Simulation summary

Calculations on Cu2MnAl Heusler alloy [Fm-3m] with phonons alone in PBEsol, with the spins held in order, at 300 K yield a phonon-limited electron mean free path at 300 K of 15.9 nm and a resistivity due to electron-phonon scattering at 300 K of 6.43 micro-ohm cm. When Cu2MnAl (Fm-3m) is measured, the resistivity is 7 μΩ cm (Heusler).